With r2SCAN+rVV10, we obtain for monoclinic RbLiPbI₄ (P2₁/m) a mean Bader atomic volume of rubidium of 30.8 Å3, a mean Bader atomic volume of lithium of 3.8 Å3, a mean Bader atomic volume of lead of 27.6 Å3 and a mean Bader atomic volume of iodine of 52.9 Å3.